| Formula | Space group | Theory | Largest sphere-integrated Ni moment magnitude [Bohr magnetons] |
|---|---|---|---|
| Ni₅Te₄O₁₂Br₂ | C2/c | HSE | 1.71 |